Within r2SCAN+U, SrBi3Fe3TiO12 in R3 is found to have an elastic constant C11 of 246 GPa, an elastic constant C12 of 117 GPa, an elastic constant C13 of 50.8 GPa, an elastic constant C33 of 167 GPa, an elastic constant C44 of 42.3 GPa and an elastic constant C14 of -21.9 GPa.

Within r2SCAN+rVV10, Pr2Bi in I4/mmm is found to have an elastic constant C11 of 84.5 GPa, an elastic constant C12 of 41.4 GPa, an elastic constant C13 of 37.3 GPa, an elastic constant C33 of 114 GPa, an elastic constant C44 of 29.2 GPa and an elastic constant C66 of 49.2 GPa.

Within r²SCAN, RhPdPt6 in P4/mmm is found to have an elastic constant C11 of 321 GPa, an elastic constant C12 of 214 GPa, an elastic constant C13 of 211 GPa, an elastic constant C33 of 317 GPa, an elastic constant C44 of 109 GPa and an elastic constant C66 of 110 GPa.

Zr6RuZn in I4/mmm was studied in r²SCAN, where its elastic constant C11 equals 165 GPa, its elastic constant C12 equals 89.9 GPa, its elastic constant C13 equals 92.4 GPa, its elastic constant C33 equals 143 GPa, its elastic constant C44 equals 65.1 GPa and its elastic constant C66 equals 53.7 GPa.

Within r2SCAN+rVV10, HfP2S6 in Fdd2 is found to have an elastic constant C11 of 17.0 GPa, an elastic constant C12 of 9.4 GPa, an elastic constant C13 of 3.6 GPa, an elastic constant C22 of 22.8 GPa, an elastic constant C23 of 15.7 GPa and an elastic constant C33 of 53.2 GPa.

Within r²SCAN, Mn2RuIr9 in P4/mmm is found to have an elastic constant C11 of 516 GPa, an elastic constant C12 of 218 GPa, an elastic constant C13 of 209 GPa, an elastic constant C33 of 495 GPa, an elastic constant C44 of 230 GPa and an elastic constant C66 of 254 GPa.

Within r²SCAN, Ca2Rh2Zn3Ga in Cm is found to have an elastic constant C46 of 2.3 GPa.

Within r2SCAN+U+rVV10, RbTiBr3 in P-1 is found to have an elastic constant C24 of -0.3 GPa, an elastic constant C25 of -0.2 GPa, an elastic constant C26 of 2.1 GPa, an elastic constant C34 of -1.2 GPa, an elastic constant C35 of 1.9 GPa and an elastic constant C36 of -0.1 GPa.

Within r²SCAN, Ru5Si3 in Pbam is found to have an elastic constant C44 of 140 GPa, an elastic constant C55 of 150 GPa and an elastic constant C66 of 118 GPa.

YPd2Au6 in C2/m was studied in r²SCAN, where its elastic constant C11 equals 170 GPa, its elastic constant C12 equals 134 GPa, its elastic constant C13 equals 124 GPa, its elastic constant C22 equals 172 GPa, its elastic constant C23 equals 119 GPa and its elastic constant C33 equals 169 GPa.

Within r2SCAN+rVV10, La3AgSnSe7 in P63 is found to have an elastic constant C11 of 93.3 GPa, an elastic constant C12 of 30.9 GPa, an elastic constant C13 of 42.4 GPa, an elastic constant C33 of 81.8 GPa and an elastic constant C44 of 29.5 GPa.

Within r²SCAN, CaSO4 in Pmn21 is found to have an elastic constant C11 of 149 GPa, an elastic constant C12 of 35.2 GPa, an elastic constant C13 of 46.1 GPa, an elastic constant C22 of 100 GPa, an elastic constant C23 of 32.2 GPa and an elastic constant C33 of 87.0 GPa.

Within r²SCAN, SrCa2Zn2 in P4/mbm is found to have an elastic constant C11 of 45.0 GPa, an elastic constant C12 of 14.9 GPa, an elastic constant C13 of 23.2 GPa, an elastic constant C33 of 31.6 GPa, an elastic constant C44 of 19.9 GPa and an elastic constant C66 of 14.2 GPa.

Within r²SCAN, Cu2RhGa in P4/mmm is found to have an elastic constant C11 of 252 GPa, an elastic constant C12 of 177 GPa, an elastic constant C13 of 134 GPa, an elastic constant C33 of 254 GPa, an elastic constant C44 of 96.0 GPa and an elastic constant C66 of 119 GPa.

Within r2SCAN+rVV10, Bi2Te2Se in P21/m is found to have an elastic constant C46 of 9.9 GPa.

Within r²SCAN, Nb4AuIn in Cmmm is found to have an elastic constant C44 of 51.7 GPa, an elastic constant C55 of 62.6 GPa and an elastic constant C66 of 74.8 GPa.